* B2 TiRu [Pm-3m], Cd substituting for Ti, 1 in 16: DFT-PBEsol density of states within about 0.4 eV of the Fermi energy 0.310 states/eV per atom
* I41/amd Sn(100) on R-3c Zr3O(11-23), fit 2: r2SCAN+rVV10 interface separation energy 2.79 J/m2, shortest film–substrate distance 2.81 Å, contact potential difference 0.235 eV